DFT results

crystal  space group  case  functional  cubic anharmonic force as a percentage of the harmonic force at classical thermal displacements  four-phonon percentage of the total scattering rate of heat-carrying phonons  tunnelling contribution as a percentage of thermal conductivity
Mg2In2SeS4  P-3m1  T/K = 300  r2SCAN+rVV10  21  11  2